formula  space group  functional  cell volume V [Å³]  number of formula units Z
Al7BSb8  Imm2  HSE06  937.1  2